DFT results

Q: What does r2SCAN give for orthorhombic SrCuGe (Imm2, no. 44)?
A: The energy above hull is 70 meV/atom, the cohesive energy is 3.60 eV/atom, the states at Fermi level is 0.31 per eV per atom, the unenhanced Sommerfeld coefficient is 2.19 mJ/(mol K²) and the density is 5.69 g/cm³.

Task: estimate the r2SCAN result for triclinic FeNi₇Rh₂ (P1̄, no. 2).
Answer: energy above hull 16 meV/atom, cohesive energy 4.85 eV/atom, states at Fermi level 0.88 per eV per atom, unenhanced Sommerfeld coefficient 20.8 mJ/(mol K²) and density 9.75 g/cm³